PBEsol+DMFT gives Co3Fe [Pmmn, orthorhombic] (under an applied pressure of 7.5 GPa) an electronic specific heat coefficient of 42.20 mJ/(mol K²).